Computed values

Task: estimate the r²SCAN result for BH3Mg3O6 (space group No. 176).
Answer: nearest-neighbour H–O distance 0.96 Å, nearest-neighbour B–O distance 1.39 Å and nearest-neighbour Mg–O distance 2.05 Å

Task: estimate the r2SCAN+rVV10 result for AuLiTe2Tl2 (space group No. 72).
Answer: nearest-neighbour Li–Te distance 2.79 Å, nearest-neighbour Au–Te distance 2.88 Å and nearest-neighbour Tl–Te distance 3.34 Å